DFT results

Compound & Symmetry & Method & Result \\
\hline
cubic Rb$_{2}$TcBr$_{6}$ & No. 225 & r²SCAN+rVV10 & energy above hull 0.0 meV/atom; cohesive energy 3.22 eV/atom; density 4.41 g/cm³ \\
LaAt3 & Cmcm & r²SCAN+rVV10 & energy above hull 0.0 meV/atom; density 7.56 g/cm³; formation energy with spin-orbit coupling -1.351 eV/atom \\
hexagonal K$_{6}$Na$_{3}$GaSb$_{4}$ & No. 194 & r²SCAN+rVV10 & energy above hull 0.0 meV/atom; cohesive energy 2.25 eV/atom; density 3.10 g/cm³; formation energy with spin-orbit coupling -0.597 eV/atom \\
rhombohedral GaSi$_{2}$HS & No. 160 & r²SCAN+rVV10 & energy above hull 49 meV/atom; cohesive energy 3.88 eV/atom; density 2.73 g/cm³ \\